First-principles data

We ran DFT (r2SCAN) on Ba₂SrTeO₆ (space group C2/m) (remark: without LO-TO splitting) and found that its highest Γ-point phonon frequency is 727 1/cm. We ran r2SCAN+rVV10 on InAlSb2 (space group P-4m2) and found that its bulk modulus B0 is 52 GPa. When Eu2H3Br (space group P-3m1) is calculated with DFT (r2SCAN), the volume per atom is 17 A^3/atom. When a sheet of LiAuI4 (space group P21/c) (2 layers) is calculated with MACE-MPA-0+D3(BJ) (machine-learned potential), the energy of cleavage is 0.3 J/m2. We ran DFT (PBEsol) on ZrNb₆ (space group I4/mmm) and found that its volume per atom is 18 A^3/atom. When CaMn₂N₂ (space group P-3m1) is calculated with DFT (r2SCAN), the ρ is 4.68 g/cm3, the decomposition energy (negative if stable) is 63 meV atom⁻¹ and the cohesive energy of the solid is 4.36 eV/atom. We ran DFT (r2SCAN) on RbNaIrO₄ (space group P2/c) and found that its ρ is 5.32 g/cm3, its decomposition energy (negative if stable) is 24 meV atom⁻¹ and its cohesive energy of the solid is 4.17 eV/atom. We ran DFT (r2SCAN) on Mn₄Co₈InGe₃ (space group Pm-3m) and found that its ρ is 8.94 g/cm3, its cohesive energy of the solid is 4.24 eV/atom and its density of states at the Fermi energy is 0.41 per eV per atom.